First-principles data

At the r2SCAN meta-GGA level, chalcopyrite zinc tin phosphide (I-42d) shows a volume of the unit cell (Z = 4) of 361.6 Å³ and a volume per atom of 22.60 Å³.
At the GGA-PBE level, intermetallic Cs4RbAu5 (P4/m) shows a unit cell volume (10 atoms) of 407.4 Å³.